Computed values

Calculations on Al2Te2Se (#44) with r2SCAN and r2SCAN+rVV10 yield a max. polar LO freq. of 413 cm^-1.
With r2SCAN+U and HSE06, we obtain for W(PO4)F (#15) a max. polar LO freq. of 1206 cm^-1.
With DFT (r2SCAN), we obtain for TiMnRuSb (#216) a max. polar LO freq. of 336 cm^-1.